First-principles data

CrPd4PtP (P4/mmm) | r2SCAN | Drude plasma frequency: 4.10 eV | Fermi velocity vF (rms): 4.96 ×10⁵ m/s | ρλ: 16.1 ×10⁻¹⁶ Ω m² | minimum plasma energy ħω_p: 3.87 eV | Drude plasma energy (maximum over directions): 4.21 eV | electrical resistivity times electron mean free path (ρ·λ) for transport along the best axis: 15.0 ×10⁻¹⁶ Ω m²
FeTaTi3 (C2/m) | r2SCAN | Drude plasma frequency: 2.88 eV | Fermi velocity vF (rms): 2.10 ×10⁵ m/s | ρλ: 13.9 ×10⁻¹⁶ Ω m² | minimum plasma energy ħω_p: 1.87 eV | Drude plasma energy (maximum over directions): 4.16 eV | electrical resistivity times electron mean free path (ρ·λ) for transport along the best axis: 7.36 ×10⁻¹⁶ Ω m²
RbHgSnTe3 (Cmcm) | r2SCAN+rVV10 | Drude plasma frequency: 2.18 eV | Fermi velocity vF (rms): 3.89 ×10⁵ m/s | ρλ: 43.3 ×10⁻¹⁶ Ω m² | minimum plasma energy ħω_p: 1.39 eV | Drude plasma energy (maximum over directions): 2.52 eV | electrical resistivity times electron mean free path (ρ·λ) for transport along the best axis: 32.0 ×10⁻¹⁶ Ω m²
Fe2NiP (I-4) | r2SCAN | Drude plasma frequency: 2.24 eV | Fermi velocity vF (rms): 2.14 ×10⁵ m/s | ρλ: 26.5 ×10⁻¹⁶ Ω m² | minimum plasma energy ħω_p: 1.75 eV | Drude plasma energy (maximum over directions): 2.99 eV | electrical resistivity times electron mean free path (ρ·λ) for transport along the best axis: 17.2 ×10⁻¹⁶ Ω m²
Pu4C2Br5 (C2/m) | r2SCAN+rVV10 | Drude plasma frequency: 0.40 eV | Fermi velocity vF (rms): 0.66 ×10⁵ m/s | ρλ: 264 ×10⁻¹⁶ Ω m² | minimum plasma energy ħω_p: 0.28 eV | Drude plasma energy (maximum over directions): 0.52 eV | electrical resistivity times electron mean free path (ρ·λ) for transport along the best axis: 174 ×10⁻¹⁶ Ω m²
Ru2CaGeP (I4mm) | r2SCAN | Drude plasma frequency: 3.94 eV | Fermi velocity vF (rms): 4.41 ×10⁵ m/s | ρλ: 15.1 ×10⁻¹⁶ Ω m² | minimum plasma energy ħω_p: 3.75 eV | Drude plasma energy (maximum over directions): 4.29 eV | electrical resistivity times electron mean free path (ρ·λ) for transport along the best axis: 12.1 ×10⁻¹⁶ Ω m²
Zn2Th (P6/mmm) | r2SCAN | Drude plasma frequency: 4.60 eV | Fermi velocity vF (rms): 3.96 ×10⁵ m/s | ρλ: 9.82 ×10⁻¹⁶ Ω m² | minimum plasma energy ħω_p: 4.31 eV | Drude plasma energy (maximum over directions): 5.12 eV | electrical resistivity times electron mean free path (ρ·λ) for transport along the best axis: 7.82 ×10⁻¹⁶ Ω m²
CuIrHf2 (Fm-3m) | r2SCAN | Drude plasma frequency: 4.44 eV | Fermi velocity vF (rms): 4.37 ×10⁵ m/s | ρλ: 11.7 ×10⁻¹⁶ Ω m²